First-principles data

compound	space group	case	method	remark	result	expt.
CuSbSe₂(010) surface	Cmc2₁	-	r2SCAN	-	E_vac − E_VBM 4.29 eV	CuSbSe2 (Pnma): surface ionisation energy = 4.88 eV (hydrazine solution-processed film)
Mn₅Nb₄Sc	P4/mmm	-	r2SCAN	-	imaginary dielectric function ε_2 (interband only) at 0.5 eV 64; imaginary dielectric function ε_2 (interband only) at 0.75 eV 49; imaginary dielectric function ε_2 (interband only) at 1 eV 35; imaginary dielectric function ε_2 (interband only) at 1.25 eV 31; imaginary dielectric function ε_2 (interband only) at 1.5 eV 31; imaginary dielectric function ε_2 (interband only) at 2 eV 30	-
PtSbS	P2₁3	-	r2SCAN	-	bare Drude plasma energy 2.64 eV; energy of the lowest-lying plasmon 19.47 eV; solar energy absorption of an opaque layer 53 %; visible light transmittance of a 10 nm film 35 %; ⟨ε_2^inter⟩ (800–2500 nm) 33	-
Fe₂W(001) surface	I4/mmm	-	r2SCAN	-	specific surface energy 2.98 J m⁻²	-
melt-quenched amorphous O-Si (33.3 at.% Si, balance O)	-	Br interstitial (Brᵢ), mean over sites, Fermi level at the valence band's top, against solid Br2	r2SCAN	the same calculation in HSE06 failed its lab check; a learned potential made the glass	E_form for charge state +1 0.32 eV; E_form for charge state 0 1.15 eV; E_form for charge state -1 4.20 eV	-
C₄H₆N₃NaO₆	P2₁/c	-	HSE06	-	computed lowest direct bandgap 5.16 eV; computed band gap with SOC 5.16 eV	-
NiCo₃Si₄	R3	-	r2SCAN	-	crystal density 6.79 g/cm3; decomposition energy ΔE_d (compound minus competing phases) 13 meV/atom; cohesive energy (E_coh) 5.15 eV/atom; DOS at the Fermi level 0.41 per eV per atom	-
AlGeP	P3m1	-	PBEsol	-	hole effective mass (harmonic mean over directions) 0.160 m_e; Voigt–Reuss–Hill shear modulus 46.90 GPa; modulus of elasticity (Hill average) 117.6 GPa; single-crystal elastic constant C11 151.7 GPa; single-crystal elastic constant C12 48.87 GPa	-
LiGeBO₄	I4̄	Al substituting for Ge (Al_Ge)	r2SCAN with HSE06 band edges	further charges may be stable	ε(0/-1) − E_v 2.26 eV; E_c − ε(0/-1) 4.53 eV	-
TaAlCaO₅	C2/c	-	r2SCAN	-	effective mass of electrons at an angle of 12° to the crystallographic c axis 0.53 m_e; m_e* (12° from a*) 2.4 m_e; electron effective mass along b 3.5 m_e	-
CdS(110) (F4̄3m) with a Mg(101̄1) (P6₃/mmc) overlayer, lattice match 3	-	-	r2SCAN+rVV10	this method failed a lab check: work of separation	W_sep 1.08 J m⁻²	-
Sr₃B₂N₄	P2₁2₁2₁	-	r2SCAN shifted to the HSE06 gap	-	direct optical absorption onset E_onset at 1 μm⁻¹ 4.48 eV; computed absorption onset relative to the band gap 0.55 eV; direct optical absorption onset E_onset at 10 μm⁻¹ 4.75 eV; direct optical absorption coefficient α at λ = 589 nm 0.00 per μm; η_max of an ideal 0.5 μm thick solar cell (direct transitions only) 0.0 %	-
CdSi₀.₃₇₅Ge₀.₆₂₅P₂	I4̄2d	random mixed crystal	r2SCAN	-	mean first-shell distance R for Ge–P pairs 2.33 Å; mean first-shell distance R for Si–P pairs 2.26 Å	-
La₃O₂Se₂	C2/m	-	r2SCAN	-	formation energy per atom -2.98 eV/atom	-
U₂LiK₃S₆	C2/m	-	r2SCAN+rVV10	-	current spin polarization 100 %	-
Sr2SnSe5	P21212	on the r2SCAN+rVV10 structure	G0W0 from r2SCAN, plus r2SCAN's shift by spin-orbit coupling	-	computed E_gap 2.02 eV	-
TiGa₅Y₃O₁₄	P321	p-type conduction	r2SCAN+SOC	-	absolute Seebeck coefficient S(T = 900 K) at doping level N = 1e+18 cm⁻³ 804 uV/K; absolute Seebeck coefficient S(T = 900 K) at doping level N = 1e+19 cm⁻³ 606 uV/K; absolute Seebeck coefficient S(T = 900 K) at doping level N = 1e+20 cm⁻³ 408 uV/K; absolute Seebeck coefficient S(T = 900 K) at doping level N = 1e+21 cm⁻³ 215 uV/K	-
Pnma Ca2Si(001) on P4/nmm LaSF(001)	-	-	r2SCAN+rVV10 with HSE06 band edges	-	valence-band edge of the film above that of the substrate 2.63 eV; conduction-band edge of the film above that of the substrate 0.96 eV	-
Ir₃Zr₂Si₅	Ibam	-	r2SCAN	-	V_zz at the Zr nucleus -6.56 ×10²¹ V/m²; asymmetry parameter of the electric field gradient at Zr 0.50; magnitude of the Zr quadrupole coupling constant 27.9 MHz; highest pure quadrupole resonance frequency of zirconium 8.01 MHz	-
OsBa₂H₆	Fm3̄m	-	r2SCAN	-	energy above the convex hull 0.0 meV/atom; cohesive energy (E_coh) 3.56 eV/atom; crystal density 5.98 g/cm3; ΔH_f (incl. SOC) -0.648 eV/atom	-
SrBe2N2	I4/mcm	Li on Be's site	r2SCAN with HSE06 band edges	further charges may be stable	ε(0/-1) − E_v 1.01 eV; E_c − ε(0/-1) 2.05 eV	-
TaN	P-62m	dilute Zn solute	r2SCAN	it replaces Ta; with a chemical potential of -1.69 eV for the replaced atom	heat of solution ΔH_sol from the pure element 1.70 eV	-
TcSr₂LiN₄	P2₁/m	-	r2SCAN	-	occupation n_4d per Tc atom 4.6; barycentre of the filled part of the Tc 4d band referenced to the valence band edge E_v -4.16 eV; occupation n_2p per N atom 4.3; barycentre of the filled part of the N 2p band referenced to the valence band edge E_v -2.01 eV	-
V₄CoTiHf₂Ge₄	Amm2	at 10 GPa	r2SCAN	-	average DOS within approximately ±0.4 eV of the Fermi level 0.643 states/eV per atom	-